## ordered Sn0.25Ge0.625Si0.125 [P3m1]
r²SCAN results
remark: without LO-TO splitting
highest zone-center phonon: 379 cm⁻¹

## K2LaRuO6 [Fm-3m]
GGA-PBEsol results
remark: without LO-TO splitting
highest zone-center phonon: 792 cm⁻¹

## Sr2ZnMoN4 [Pmmn]
r²SCAN results
remark: has imaginary modes; without LO-TO splitting
highest zone-center phonon: 925 cm⁻¹

## Ge2MgS2Te [P3m1]
r²SCAN results
remark: without LO-TO splitting
highest zone-center phonon: 326 cm⁻¹

## TiMo2Cr [P4/mmm]
GGA-PBEsol results
remark: without LO-TO splitting
highest zone-center phonon: 309 cm⁻¹

## CaPtGa6 [P4/mmm]
MACE-MPA-0 (machine-learned potential) results
remark: without LO-TO splitting
highest zone-center phonon: 229 cm⁻¹

## HfSn3O8 [Pm]
GGA-PBEsol results
remark: without LO-TO splitting
highest zone-center phonon: 739 cm⁻¹

## cubic double perovskite barium magnesium rhenium oxide
r²SCAN results
remark: has imaginary modes; without LO-TO splitting
highest zone-center phonon: 789 cm⁻¹

## calcium peroxide [Cmcm], fixed SrO2 cell
HSE results
remark: without LO-TO splitting
highest zone-center phonon: 904 cm⁻¹

## Zr2RuSi2 [Immm], under uniaxial strain of +1% in the [001] direction
GGA-PBEsol results
remark: without LO-TO splitting
highest zone-center phonon: 448 cm⁻¹

## monoclinic aluminium niobate [C2/m]
GGA-PBEsol results
remark: without LO-TO splitting
highest zone-center phonon: 928 cm⁻¹

## KIn2Cu3P2 [R-3m], fixed KNa2Cu3P2 cell
r²SCAN results
remark: without LO-TO splitting
highest zone-center phonon: 332 cm⁻¹

## Sc2Co3Ga [R-3m], under uniaxial strain of -0.5% in the [1-100] direction
GGA-PBEsol results
remark: without LO-TO splitting
highest zone-center phonon: 352 cm⁻¹

## BaCdO2 [P3121]
r2SCAN+D3(BJ) results
remark: without LO-TO splitting
highest zone-center phonon: 561 cm⁻¹

## Ti4In3 [P6/mmm]
HSE results
remark: without LO-TO splitting
highest zone-center phonon: 277 cm⁻¹

## manganese distannide [P4/mmm]
HSE results
remark: not the ground state; without LO-TO splitting
highest zone-center phonon: 191 cm⁻¹